Computed values

Task: estimate the r2SCAN result for BaZnAsF in P4/nmm.
Answer: field gradient Vzz (F) 0.86 ×10²¹ V/m² and field gradient's asymmetry (F) 0.00

Q: What does r2SCAN give for Ba2 O6 Po1 Sr1 in R3̄?
A: The field gradient Vzz (Ba) is 6.45 ×10²¹ V/m², the field gradient's asymmetry (Ba) is 0.00, the quadrupole coupling size (Ba) is 36.8 MHz, the highest NQR line (Ba) is 18.4 MHz, the field gradient Vzz (Sr) is 2.82 ×10²¹ V/m² and the field gradient's asymmetry (Sr) is 0.00.

Task: estimate the r2SCAN result for La2AgCuO2S2 in P-4m2.
Answer: field gradient Vzz (Ag) -0.27 ×10²¹ V/m², field gradient's asymmetry (Ag) 0.00, field gradient Vzz (La) 8.15 ×10²¹ V/m², field gradient's asymmetry (La) 0.03, quadrupole coupling size (La) 40.6 MHz and highest NQR line (La) 8.70 MHz

Q: What does r2SCAN give for C1 Nb3 Si1 in Cmcm?
A: The field gradient Vzz (Si) is -0.69 ×10²¹ V/m², the field gradient's asymmetry (Si) is 0.95, the field gradient Vzz (C) is -0.94 ×10²¹ V/m² and the field gradient's asymmetry (C) is 0.45.

Task: estimate the r²SCAN+U result for Cr1 O6 Pu1 Tl1 in P3̄1c.
Answer: field gradient Vzz (Tl) -1.22 ×10²¹ V/m², field gradient's asymmetry (Tl) 0.00, field gradient Vzz (Cr) -0.70 ×10²¹ V/m², field gradient's asymmetry (Cr) 0.00, quadrupole coupling size (Cr) 2.54 MHz and highest NQR line (Cr) 1.27 MHz

Task: estimate the r²SCAN+rVV10 result for β-MgC₂O₄·2H₂O in Fddd.
Answer: field gradient Vzz (Mg) 1.28 ×10²¹ V/m², field gradient's asymmetry (Mg) 0.21, quadrupole coupling size (Mg) 6.14 MHz, highest NQR line (Mg) 1.83 MHz, field gradient Vzz (H) 3.50 ×10²¹ V/m² and field gradient's asymmetry (H) 0.13

Task: estimate the r2SCAN result for Mg4 Pt4 Sr3 in Immm.
Answer: field gradient Vzz (Mg) -0.33 ×10²¹ V/m², field gradient's asymmetry (Mg) 0.42, quadrupole coupling size (Mg) 1.58 MHz and highest NQR line (Mg) 0.460 MHz

Q: What does r2SCAN give for Cu2 Sc3 Zr1 in P4mm?
A: The field gradient Vzz (Zr) is 0.35 ×10²¹ V/m², the field gradient's asymmetry (Zr) is 0.00, the quadrupole coupling size (Zr) is 1.51 MHz and the highest NQR line (Zr) is 0.452 MHz.

Task: estimate the r²SCAN+rVV10 result for RbBaHgBr5 in C2/c.
Answer: field gradient Vzz (Rb) 3.54 ×10²¹ V/m², field gradient's asymmetry (Rb) 0.58, quadrupole coupling size (Rb) 11.4 MHz, highest NQR line (Rb) 6.03 MHz, field gradient Vzz (Ba) -10.3 ×10²¹ V/m² and field gradient's asymmetry (Ba) 0.08

Task: estimate the r2SCAN result for Ge1 Mn1 Sr1 in P4/nmm.
Answer: field gradient Vzz (Sr) 1.85 ×10²¹ V/m², field gradient's asymmetry (Sr) 0.00, quadrupole coupling size (Sr) 13.6 MHz, highest NQR line (Sr) 2.27 MHz, field gradient Vzz (Mn) 1.25 ×10²¹ V/m² and field gradient's asymmetry (Mn) 0.00

Task: estimate the r2SCAN result for LiAlSi₄O₁₀ petalite.
Answer: field gradient Vzz (Li) 0.00 ×10²¹ V/m², field gradient Vzz (Al) -1.00 ×10²¹ V/m², field gradient's asymmetry (Al) 0.47, quadrupole coupling size (Al) 3.56 MHz and highest NQR line (Al) 1.03 MHz

Task: estimate the r2SCAN result for Ga3 Pd1 Si2 Y3 in P6̄2m.
Answer: field gradient Vzz (Y) -2.35 ×10²¹ V/m², field gradient's asymmetry (Y) 0.14, field gradient Vzz (Pd) -0.10 ×10²¹ V/m², field gradient's asymmetry (Pd) 0.00, quadrupole coupling size (Pd) 1.59 MHz and highest NQR line (Pd) 0.477 MHz

Q: What does r2SCAN give for Sc2Fe3Si in P63/mmc?
A: The field gradient Vzz (Sc) is -0.94 ×10²¹ V/m², the field gradient's asymmetry (Sc) is 0.00, the quadrupole coupling size (Sc) is 4.99 MHz, the highest NQR line (Sc) is 1.07 MHz, the field gradient Vzz (Fe) is -6.17 ×10²¹ V/m² and the field gradient's asymmetry (Fe) is 0.04.

Task: estimate the r2SCAN result for C3 Er2 O9 in I2₁3.
Answer: field gradient Vzz (C) 2.95 ×10²¹ V/m² and field gradient's asymmetry (C) 0.17

Q: What does r2SCAN give for Pt1 Ru2 Sc4 Sn1 in R3̄m?
A: The field gradient Vzz (Ru) is -0.81 ×10²¹ V/m², the field gradient's asymmetry (Ru) is 0.00, the quadrupole coupling size (Ru) is 8.99 MHz, the highest NQR line (Ru) is 2.70 MHz, the field gradient Vzz (Sn) is 0.17 ×10²¹ V/m² and the field gradient's asymmetry (Sn) is 0.00.

Q: What does r2SCAN give for Ti6RhPt5 in C2/m?
A: The field gradient Vzz (Rh) is -2.14 ×10²¹ V/m² and the field gradient's asymmetry (Rh) is 0.95.